Simulation summary

| Formula | Space group | System | Functional | Remark | Result |
|---|---|---|---|---|---|
| ThPtSn | F-43m, no. 216 | T = 600 K | r²SCAN | - | κ_lat 1.9 W/mK; lattice thermal conductivity κ_l in the absence of isotopic disorder 2.0 W/mK; lattice thermal conductivity of a polycrystal with 100 nm grains 1.5 W/mK; phonon thermal diffusivity 1.2 mm²/s; volumetric heat capacity at constant volume 1.57 MJ/(m³ K); heat-capacity-weighted anharmonic linewidth (% of frequency) 2.8 |
| tetragonal CaCl2(1 0 1) | - | film 10.4 angstroms in thickness | PBEsol | doubtful: the cells may differ in a second way, such as a distortion that only some of them made, so their differences needn't come from the stated change | surface energy per unit area 0.32 J m⁻² |
| CsKNa2Te2 | P4mm, no. 99 | - | PBEsol | without LO-TO splitting | top zone-centre optical mode 178 1/cm |
| ordered In0.5Ga0.5Se | P3m1, no. 156 | under 0.5 GPa | PET-MAD-S 1.6+D3(BJ) (machine-learned potential) | - | min. optical phonon freq. at Γ (imag. as negative) 21.11 1/cm |
| VIr2Rh | P4/mmm, no. 123 | -1% isotropic strain within the (110) plane | PBEsol | - | min. optical phonon freq. at Γ (imag. as negative) 126.7 1/cm |
| KAlS2 | C2/c | - | r2SCAN+rVV10 | - | hole effective mass along a direction 9° from [10−1] 1.0 m0; hole effective mass along a direction 9° from [101] 2.1 m0; b-axis hole effective mass 9.7 m0 |
| Sr3Al2WO9 | P-3m1, no. 164 | holes | r2SCAN + spin-orbit coupling | - | Seebeck coefficient at 900 K and a carrier concentration of 1e+18 cm⁻³ 828 μV K⁻¹; Seebeck coefficient at 900 K and a carrier concentration of 1e+19 cm⁻³ 630 μV K⁻¹; Seebeck coefficient at 900 K and a carrier concentration of 1e+20 cm⁻³ 433 μV K⁻¹; Seebeck coefficient at 900 K and a carrier concentration of 1e+21 cm⁻³ 244 μV K⁻¹ |
| BaRu2Ga5 | Immm, no. 71 | +0.5% isotropic strain within the (001) plane | PBEsol | - | density of electronic states g(E) within roughly 0.2 eV on either side of the Fermi level 0.622 states/eV per atom; strain energy per atom 0.375 meV atom⁻¹; mean in-plane stress σ_∥ (positive = tensile) 0.651 GPa |
| miassite (Rh17S15) | - | - | r²SCAN | - | elastic constant C11 291 GPa; elastic constant C12 115 GPa; elastic constant C44 71.1 GPa |
| LiAlV2O4 | P2/m | - | r2SCAN+U | - | density ρ 4.67 g cm⁻³; E_compound − E_competing phases 94 meV atom⁻¹ |
| SrLaGa4 | Immm | - | r²SCAN | - | spectral position of the reflectivity minimum 540 nm; reflectivity at the dip wavelength 40 % |
| MnIr8 | I4/mmm, no. 139 | - | r²SCAN | - | surface energy for the energetically favored orientation and termination 2.39 J m⁻²; work function ϕ of the energetically favoured termination of the easiest-to-form crystal face 5.35 eV |
| PtGe2 | Pnnm, no. 58 | - | r2SCAN with the coupling to phonons | - | electronic heat capacity coefficient γ_el (r2SCAN functional) 3.42 mJ/(mol K²) |
| YSc3Al4 | Pmma, no. 51 | - | r²SCAN | - | elastic constant C11 161 GPa; elastic constant C12 44.3 GPa; elastic constant C13 29.3 GPa; elastic constant C22 114 GPa; elastic constant C23 67.9 GPa; elastic constant C33 129 GPa |
| C6H16I2N2Pd | C2/c, no. 15 | under 2 GPa | M05 | - | calculated E_g^dir 3.508 eV |
| orthorhombic indium(I) bromide (110)/tetragonal copper gallium diselenide (110) interface | - | - | r2SCAN+rVV10 | - | work of separation per unit area 0.430 J m⁻²; shortest interfacial contact distance 2.42 Å; interfacial dipole energy -0.741 eV |
| Ba2PtCu | Amm2 | - | PBEsol | - | longitudinal acoustic velocity (polycrystalline average) 2.628 km/s; transverse acoustic velocity v_T in polycrystalline form 1.414 km/s; elastic Debye temperature θ_D 152.9 K |
| CeCr(PO4)2 | P-3, no. 147 | - | r2SCAN+U shifted to the HSE06 gap | - | energy at which direct absorption first reaches 1 per micrometre 6.20 eV; calculated E_onset − E_g 1.48 eV; energy at which direct absorption first reaches 10 per micrometre 7.04 eV; α_direct at λ = 589 nm 0.00 per μm; ideal solar cell efficiency for a 0.5 μm thick absorber with direct absorption only 0.0 % |
| monoclinic Ba2CoSi2O7 | - | T = 300 K | r2SCAN+U | - | phonon frequency at which cumulative κ_lat reaches 50% of the total 47 1/cm; phonon frequency at which cumulative κ_lat reaches 90% of the total 149 1/cm |
| NiIn3 | P4/nmm, no. 129 | - | RPBE | on (001) | areal double-layer capacitance C_dl from DFT-RPBE 18.2 μF/cm²; PZC (RPBE) -1.10 V |
| Ta11RuSi24 | C2, no. 5 | - | PBEsol | - | ΔE_f -0.57 eV/atom |
| C18H12Br5Fe2N6S6 | R3 | - | r2SCAN + spin-orbit coupling | - | magnetocrystalline anisotropy energy per unit volume 0.025 MJ/m³; MCA energy 0.11 meV per magnetic atom; spin part of the magnetisation 0.08 T |
| hexagonal titanium(0001)/6H silicon carbide (10-10) interface | - | - | r2SCAN+rVV10 | this method failed a lab check: work of separation | work of separation per unit area 5.22 J m⁻² |
| Al0.0625In0.9375P/In0.4375Al0.125Ga0.4375As heterojunction on a (001) InP substrate | - | - | HSE06 + spin-orbit coupling | - | CBO (second layer − the first layer) -0.227 eV; VBO (first layer − the second layer) -0.419 eV; calculated band gap E_g of the first layer 1.483 eV; calculated band gap E_g of the second layer 0.837 eV |
| KCdInBr6 | P-31c, no. 163 | - | r2SCAN+rVV10 | - | convex hull distance ΔE_hull 20 meV atom⁻¹; atomisation energy per atom 2.76 eV/atom; density ρ 4.15 g cm⁻³ |
| C6H18Cl2N18O4Zn | P3 | - | r2SCAN+rVV10 | - | electron occupation of the 3d subshell per zinc atom 10; occupied Zn 3d band centre relative to the VBM -4.57 eV; electron occupation of the 2p subshell per carbon atom 2.2; occupied C 2p band centre relative to the VBM -5.95 eV; electron occupation of the 2p subshell per oxygen atom 4.7; occupied O 2p band centre relative to the VBM -3.70 eV |
| Ca2HFCl2 | P-4m2, no. 115 | - | optPBE-vdW | - | ΔE_f -2.57 eV/atom |
| Sr2Pd3 | Immm | - | r²SCAN | - | 4d-projected local density of states at the Fermi level per eV per strontium atom 0.29; 4d-projected local density of states at the Fermi level per eV per palladium atom 0.18 |
| LiTi3S6 | P-3m1, no. 164 | - | r2SCAN+rVV10 | - | volume per atom 17.8 Å³/atom |
| BaAgB3S6 | Cc, no. 9 | - | HSE06 | - | calculated minimum vertical gap between the valence and conduction bands 3.43 eV; calculated E_gap with SO coupling 3.30 eV |
| T′-La2PdO4 | - | - | r²SCAN | - | plasma frequency 2.08 eV; RMS Fermi velocity 2.20 ×10⁵ m/s; product of resistivity and mean free path 43.9 ×10⁻¹⁶ Ω m²; lowest Drude plasma frequency 0.09 eV; max. plasma freq. 2.54 eV; electrical resistivity times electron mean free path (ρ·λ) for transport along the best axis 29.4 ×10⁻¹⁶ Ω m² |
| Cu2SnO2 | C2/c, no. 15 | at the lattice parameters of Cu2PbO2 | PET-MAD-S 1.6 (machine-learned potential) | - | min. optical phonon freq. at Γ (imag. as negative) 34.87 1/cm |